{"formula": "NdTlS2", "sg": "R-3m", "case": "sulfur-on-thallium antisite defect, at the chemical potential limit most favorable to the defect", "xc": "r²SCAN+rVV10 with HSE06 band edges", "formation energy with Fermi level in mid gap [eV]": 0.75}
{"formula": "ordered Mg0.25Hg0.75S", "sg": "P-43m", "case": "native sulfur interstitial, at the chemical potential limit most favorable to the defect", "xc": "r²SCAN+rVV10 with HSE06 band edges", "remark": "further charges may be stable", "formation energy with Fermi level in mid gap [eV]": 1.24}
{"formula": "Zr2N2Se", "sg": "P63/mmc", "case": "substitutional aluminum impurity at the zirconium site, at the chemical potential limit most favorable to the defect", "xc": "r²SCAN with HSE06 band edges", "formation energy with Fermi level in mid gap [eV]": 2.19}
{"formula": "InZnGeAs3", "sg": "Cm", "case": "substitutional antimony impurity at the germanium site, at the chemical potential limit most favorable to the defect", "xc": "r²SCAN+rVV10 with HSE06 band edges", "formation energy with Fermi level in mid gap [eV]": 0.42}
{"formula": "CaSiB2O6", "sg": "R-3", "case": "hydrogen at an interstitial site, at the chemical potential limit most favorable to the defect", "xc": "r²SCAN with HSE06 band edges", "formation energy with Fermi level in mid gap [eV]": 2.06}
{"formula": "perovskite YGaO3", "sg": "Pnma", "case": "Mg on Y's site, in the growth that favours it most", "xc": "r²SCAN with HSE06 band edges", "formation energy with Fermi level in mid gap [eV]": 0.51}
{"formula": "ordered AlSb0.5As0.5", "sg": "I-42d", "case": "substitutional nickel impurity at the aluminum site, at the chemical potential limit most favorable to the defect", "xc": "r²SCAN+rVV10 with HSE06 band edges", "formation energy with Fermi level in mid gap [eV]": 2.08}
{"formula": "BeHgSe2", "sg": "Pna21", "case": "substitutional bromine impurity at the selenium site, at (0.05, 0.6, 0.67) on Wyckoff site 4a, growth optimized to form this defect", "xc": "r²SCAN with HSE06 band edges", "remark": "further charges may be stable", "formation energy with Fermi level in mid gap [eV]": 0.42}
{"formula": "24R-SiC", "sg": "R3m", "case": "interstitial Li, in the growth that favours it most", "xc": "r²SCAN with HSE06 band edges", "formation energy with Fermi level in mid gap [eV]": 1.20}
{"formula": "DyRbS2", "sg": "R-3m", "case": "substitutional barium impurity at the rubidium site, at the chemical potential limit most favorable to the defect", "xc": "r²SCAN+rVV10 with HSE06 band edges", "formation energy with Fermi level in mid gap [eV]": -0.86}
{"formula": "kesterite ZnCu2GeS4", "case": "substitutional iron impurity at the zinc site, at the chemical potential limit most favorable to the defect", "xc": "r²SCAN with HSE06 band edges", "formation energy with Fermi level in mid gap [eV]": -0.03}
{"formula": "ordered MgSe0.75S0.25", "sg": "Pmn21", "case": "selenium-on-sulfur antisite defect, at the chemical potential limit most favorable to the defect", "xc": "r²SCAN+rVV10 with HSE06 band edges", "formation energy with Fermi level in mid gap [eV]": -0.07}
{"formula": "CdZn4Se5", "sg": "I-4m2", "case": "Cd vacancy, in the growth that favours it most", "xc": "r²SCAN with HSE06 band edges", "formation energy with Fermi level in mid gap [eV]": 1.05}
{"formula": "HfScCuS4", "sg": "Imma", "case": "substitutional zirconium impurity at the scandium site, at the chemical potential limit most favorable to the defect", "xc": "r²SCAN with HSE06 band edges", "remark": "further charges may be stable; Its formation energy is below zero at every Fermi level, so either the crystal takes up this defect in bulk, or a competing phase that would limit it isn't listed", "formation energy with Fermi level in mid gap [eV]": -0.59}
{"formula": "PdP2", "sg": "C2/c", "case": "substitutional silicon impurity at the phosphorus site, at the chemical potential limit most favorable to the defect", "xc": "r²SCAN with HSE06 band edges", "formation energy with Fermi level in mid gap [eV]": 0.69}
{"formula": "CuNdS2", "sg": "P21/c", "case": "substitutional phosphorus impurity at the sulfur site, at (0.41, 0.12, 0.72), Wyckoff 4e, for the growth condition that minimizes the defect's E_f", "xc": "r²SCAN with HSE06 band edges", "formation energy with Fermi level in mid gap [eV]": 1.05}
{"formula": "Ga2CaS4", "sg": "Fddd", "case": "native sulfur interstitial, at the chemical potential limit most favorable to the defect", "xc": "r²SCAN with HSE06 band edges", "formation energy with Fermi level in mid gap [eV]": 1.09}
{"formula": "InScCu2O4", "sg": "P-3m1", "case": "substitutional zirconium impurity at the scandium site, at the chemical potential limit most favorable to the defect", "xc": "r²SCAN with HSE06 band edges", "remark": "further charges may be stable", "formation energy with Fermi level in mid gap [eV]": 0.74}
{"formula": "CaB4S7", "sg": "Pmn21", "case": "interstitial Ca, in the growth that favours it most", "xc": "r²SCAN with HSE06 band edges", "formation energy with Fermi level in mid gap [eV]": 4.91}
{"formula": "huntite-type HoAl3B4O12", "case": "substitutional magnesium impurity at the aluminum site, at the chemical potential limit most favorable to the defect", "xc": "r²SCAN with HSE06 band edges", "remark": "further charges may be stable", "formation energy with Fermi level in mid gap [eV]": -0.36}
{"formula": "ordered SiSe0.5S1.5", "sg": "Cm", "case": "substitutional fluorine impurity at the selenium site, at the chemical potential limit most favorable to the defect", "xc": "r²SCAN+rVV10 with HSE06 band edges", "formation energy with Fermi level in mid gap [eV]": 1.77}
{"formula": "W3Se4S2", "sg": "P-6m2", "case": "substitutional nitrogen impurity at the selenium site, 2g (0, 0, 0.4), in the defect's most favourable growth limit", "xc": "r²SCAN+rVV10 with HSE06 band edges", "remark": "further charges may be stable; The perfect crystal gains by a distortion that a defect or a carrier set off in another calculation, so it is probably unstable at 0 K, and these numbers are for the undistorted form", "formation energy with Fermi level in mid gap [eV]": 1.32}
{"formula": "Al3Sr3Ge2SbO14", "sg": "P321", "case": "substitutional nitrogen impurity at the oxygen site, 6g (0.16, 0.7, 0.33), in the defect's most favourable growth limit", "xc": "r²SCAN with HSE06 band edges", "formation energy with Fermi level in mid gap [eV]": 3.40}
{"formula": "3R-ScCuO2", "case": "copper monovacancy, at the chemical potential limit most favorable to the defect", "xc": "r²SCAN with HSE06 band edges", "formation energy with Fermi level in mid gap [eV]": 0.27}
{"formula": "monoclinic Ti2La2O7", "case": "native titanium interstitial, at the chemical potential limit most favorable to the defect", "xc": "r²SCAN with HSE06 band edges", "remark": "further charges may be stable", "formation energy with Fermi level in mid gap [eV]": -4.77}
{"formula": "Sn2Ba3", "sg": "P43212", "case": "substitutional arsenic impurity at the tin site, at the chemical potential limit most favorable to the defect", "xc": "r²SCAN with HSE06 band edges", "remark": "further charges may be stable", "formation energy with Fermi level in mid gap [eV]": 0.82}
{"formula": "BiCoSe", "sg": "P213", "case": "Cl on Se's site, in the growth that favours it most", "xc": "r²SCAN with HSE06 band edges", "formation energy with Fermi level in mid gap [eV]": 1.01}
{"formula": "LaAs2", "sg": "Cc", "case": "substitutional tin impurity at the arsenic site, at (0.31, 0.03, 0.68) on Wyckoff site 4a, growth optimized to form this defect", "xc": "r²SCAN with HSE06 band edges", "formation energy with Fermi level in mid gap [eV]": 1.06}
{"formula": "zinc-blende BeS", "sg": "F-43m", "case": "Cl on S's site, in the growth that favours it most", "xc": "r²SCAN with HSE06 band edges", "formation energy with Fermi level in mid gap [eV]": 0.59}
{"formula": "MgSiAsP", "sg": "I212121", "case": "Fe on Mg's site, in the growth that favours it most", "xc": "r²SCAN with HSE06 band edges", "formation energy with Fermi level in mid gap [eV]": 1.12}
{"formula": "olivine-type Ca2GeO4", "case": "substitutional lithium impurity at the calcium site, at (0, 0, 0) on Wyckoff site 4a, growth optimized to form this defect", "xc": "r²SCAN with HSE06 band edges", "remark": "further charges may be stable", "formation energy with Fermi level in mid gap [eV]": 0.66}
{"formula": "ZnMgSeS", "sg": "P3m1", "case": "substitutional aluminum impurity at the magnesium site, at the chemical potential limit most favorable to the defect", "xc": "r²SCAN with HSE06 band edges", "formation energy with Fermi level in mid gap [eV]": -0.87}